We ran DFT (PBE) on Y2Fe3Ir [R-3m] and found that its largest atomic moment is 2.32 μB, its magnetisation is 0.72 T, its size of the spin polarisation at Fermi level is 11 % and its lead of parallel spins over the best other order is 79 meV per magnetic atom. We ran PBE+U on FeVO(PO4) [C2/c] and found that its largest atomic moment is 3.46 μB, its magnetisation is 0.00 T and its lead of parallel spins over the best other order is -2 meV per magnetic atom. When Rb2LiMoF6 [Fm-3m] is calculated with r2SCAN+U (remark: the magnetic order is undecided), the largest atomic moment is 1.75 μB, the magnetisation is 0.00 T and the lead of parallel spins over the best other order is 0.0 meV per magnetic atom. We ran r2SCAN meta-GGA on MnPtZn [Pnma] and found that its largest atomic moment is 3.96 μB, its magnetisation is 0.00 T, its size of the spin polarisation at Fermi level is 0.0 % and its lead of parallel spins over the best other order is -75 meV per magnetic atom. When barium cerium niobate (Ba2CeNbO6) [C2/m] is calculated with r2SCAN meta-GGA, the largest atomic moment is 0.90 μB, the magnetisation is 0.07 T, the size of the spin polarisation at Fermi level is 80 % and the lead of parallel spins over the best other order is 0.0 meV per magnetic atom. We ran r2SCAN meta-GGA on W4CrSiB2 [I4/mcm] and found that its largest atomic moment is 1.53 μB, its magnetisation is 0.00 T, its size of the spin polarisation at Fermi level is 0.0 % and its lead of parallel spins over the best other order is -51 meV per magnetic atom. We ran r2SCAN+U on NaMnFeO3 [P3m1] and found that its largest atomic moment is 3.98 μB, its magnetisation is 0.00 T and its lead of parallel spins over the best other order is -100.9 meV per magnetic atom. When MnB4O5N2 [Imm2] is calculated with r2SCAN meta-GGA, the largest atomic moment is 2.21 μB and the magnetisation is 0.00 T. We ran r2SCAN meta-GGA on CeFe8Al4 [I4/mmm] and found that its largest atomic moment is 2.77 μB, its magnetisation is 1.16 T and its size of the spin polarisation at Fermi level is 15 %. When SrGd2Fe2O7 [Cmc21] is calculated with r2SCAN+U, the largest atomic moment is 6.83 μB, the magnetisation is 0.00 T and the lead of parallel spins over the best other order is -137 meV per magnetic atom. We ran DFT (PBE) on NaCeSi2N4 [I-4] and found that its largest atomic moment is 0.93 μB, its magnetisation is 0.12 T and its lead of parallel spins over the best other order is 1 meV per magnetic atom. We ran r2SCAN+U on NbMo2F9 [P-3m1] and found that its largest atomic moment is 1.73 μB, its magnetisation is 0.00 T and its lead of parallel spins over the best other order is -87 meV per magnetic atom.